DFT results

Formula; Symmetry; Theory; Theoretical bandgap [eV]
Ir3Si; Pm-3m; DFT-r2SCAN; 0.00